{"compound": "tetragonal Zr10RhSnSb4", "space_group": "I422, #97", "method": "r²SCAN", "optical absorption per unit volume of a small spherical particle in water between 400 and 700 nm [μm²/μm³]": 17, "optical absorption per unit volume of a small spherical particle in water between 700 and 1350 nm [μm²/μm³]": 5.4}
{"compound": "rhombohedral lutetium oxide chloride (LuOCl)", "space_group": "R-3m, #166", "method": "r²SCAN+rVV10", "mean net atomic charge of Lu from Bader analysis [e]": 2.16, "mean net atomic charge of O from Bader analysis [e]": -1.42, "mean net atomic charge of Cl from Bader analysis [e]": -0.74}
{"compound": "Fm-3m Cu(100) on P4/nmm AgLaOS(001), fit 2", "method": "r²SCAN+rVV10 with HSE06 band edges", "remark": "this method failed a lab check: a barrier's change between two metals on one substrate", "electron Schottky barrier [eV]": 1.64, "hole Schottky barrier [eV]": 0.757}
{"compound": "orthorhombic TaPd2(0 0 1) surface", "space_group": "Immm, #71", "system": "top layer Pd, then Ta", "method": "r²SCAN", "Δz of surface Pd (positive away from the slab center) [Å]": -0.04}
{"compound": "hexagonal chromium gallium carbide (Cr2GaC)", "space_group": "P63/mmc, #194", "system": "(10-10)-oriented surface, top layer Ga (out of Cr2Ga), then 2 Cr (out of Cr2Ga) and 2 C", "method": "r²SCAN", "directionally averaged tensile surface stress [N/m]": 1.7}
{"compound": "orthorhombic Ca2ZnSb2", "space_group": "Cmc21, #36", "method": "r²SCAN + spin-orbit coupling", "remark": "The undoped crystal's own electrons and holes change the coefficient by 10 μV/K or more up to 10¹⁸ per cm³ at 600 K and up to 10¹⁹ at 900 K, and the second set's often at heavier doping and lower temperature too. Those values, of which some even have their sign reversed, hang on the gap, and on giving electrons and holes the same relaxation time. r2SCAN usually makes a gap too narrow. HSE06 gives these bands a gap of 0.49 eV", "intrinsic a-axis conductivity per unit relaxation time (σa/τ) at room temperature [×10¹⁸ per Ω m s]": 0.0031, "intrinsic a-axis conductivity per unit relaxation time (σa/τ) at T = 600 K [×10¹⁸ per Ω m s]": 0.22, "intrinsic a-axis conductivity per unit relaxation time (σa/τ) at T = 900 K [×10¹⁸ per Ω m s]": 1.2, "intrinsic σ/τ along b at 600 K [×10¹⁸ per Ω m s]": 0.078, "intrinsic σ/τ along b at 900 K [×10¹⁸ per Ω m s]": 0.39}
{"compound": "rhombohedral CaAg4In2Ga", "space_group": "R-3m, #166", "method": "r²SCAN", "bulk resistivity times mean free path along the axis where the product is largest [×10⁻¹⁶ Ω m²]": 16.0}
{"compound": "Zr3Rh2PdZnAl2", "space_group": "Amm2", "method": "r²SCAN", "magnitude of e²qQ/h at the Al site [MHz]": 3.63, "highest ν_NQR(Al) [MHz]": 1.05}
{"compound": "tetragonal Zr5Ni2Ir", "space_group": "I4/mcm, #140", "method": "r²SCAN", "bulk resistivity times mean free path along the axis where the product is largest [×10⁻¹⁶ Ω m²]": 26.6}
{"compound": "hexagonal Zr3RhIr2Zn3", "space_group": "P-62m, #189", "method": "r²SCAN", "interband imaginary permittivity ε″ at 0.5 eV": 99, "interband imaginary permittivity ε″ at 0.75 eV": 40, "interband imaginary permittivity ε″ at 1 eV": 38, "interband imaginary permittivity ε″ at 1.25 eV": 25, "interband imaginary permittivity ε″ at 1.5 eV": 20, "interband imaginary permittivity ε″ at 2 eV": 16}
{"compound": "hexagonal Hf2NbWC4", "space_group": "P63/mmc, #194", "method": "r²SCAN", "net spin moment [μ_B/atom]": 0.00}
{"compound": "monoclinic Ag2AuGaF6(0 1 0) surface", "space_group": "C2/m, #12", "system": "8.5 Å thick", "method": "HSE06", "surface formation energy [J/m²]": 0.20}
{"compound": "trigonal CaZn2F6", "space_group": "P-31m, #162", "method": "HSE06", "computed electronic band gap [eV]": 7.25}
{"compound": "tetragonal MgNiGa", "space_group": "I4mm, #107", "method": "HSE06", "computed electronic band gap [eV]": 0.00}
{"compound": "CrAsO4", "space_group": "Imma", "method": "r²SCAN+U and HSE06", "static dielectric constant": 7.0}
{"compound": "orthorhombic BaYCuSeS2", "space_group": "Cmcm, #63", "method": "r²SCAN", "maximum polar-mode LO frequency ωLO [cm-1]": 291}